First-principles data

formula; space group; system; functional; remark; result
Cu2Mg7O9; P-1, no. 2; 600 K; r2SCAN meta-GGA; -; "median free path (heat carriers) 17 nm; median speed (heat carriers) 4.6 km/s; median lifetime (heat carriers) 3.3 ps"
Th4Si2AsSe; I4/mmm; -; r2SCAN+rVV10; -; "field gradient Vzz (Si) 0.18 ×10²¹ V/m²; field gradient's asymmetry (Si) 0.00; field gradient Vzz (As) -2.81 ×10²¹ V/m²; field gradient's asymmetry (As) 0.00; quadrupole coupling size (As) 21.1 MHz; highest NQR line (As) 10.6 MHz"
C24H14O4; P-1, no. 2; -; r2SCAN+rVV10; -; "elastic constant (C44) 5.2 GPa; elastic constant (C55) 6.3 GPa; elastic constant (C66) 9.1 GPa; elastic constant (C14) -0.8 GPa; elastic constant (C15) 1.4 GPa; elastic constant (C16) -0.2 GPa"
CaLa3Pt2Si2; P1, no. 1; -; DFT (PBEsol); -; energy of formation -0.87 eV per atom
TmAgSe2; P212121, no. 19; V_Se defect, Wyckoff position 4a (0.23, 0.58, 0.73); HSE06 hybrid DFT; "further charges may be stable; 4f levels left out"; "transition level above valence band (+2/0) 0.75 eV; transition level below conduction band (+2/0) 1.30 eV"
PbTe3; P21/m, no. 11; -; r2SCAN+rVV10; -; bulk modulus 22 GPa
Eu3In2P4; Pnnm, no. 58; -; r2SCAN+rVV10; -; "electrons per atom (filled shells, P 3p) 3.8; band centre from the Fermi level (filled shells, P 3p) -3.18 eV"
CuSn2Te3; Immm, no. 71; uniaxial strain ∥ [100]: +3.6%, transverse dimensions constant; DFT (PBEsol); -; "density of states within about 0.2 eV of the Fermi level 0.416 states/eV per atom; energy relative to the unstrained cell 8.943 meV/atom; uniaxial stress, positive in tension 2.893 GPa"
AgAuCdSiS4; I-4, no. 82; -; Hartree-Fock; without LO-TO splitting; top optical phonon 528 cm⁻¹
MnFeF6; C2/c, no. 15; transition: Néel; HSE06 fit to orders; -; Curie-Weiss temperature by the fit to orders in HSE06 -224 K
MgZn3Sb4; P21; -; r2SCAN+rVV10; -; "density 5.87 g/cm³; energy above competing phases 24 meV/atom; cohesive energy 2.38 eV/atom"
C14H14ClNO5; P21, no. 4; -; r2SCAN+rVV10; -; "energy above hull 318 meV/atom; cohesive energy 4.86 eV/atom; density 1.55 g/cm³"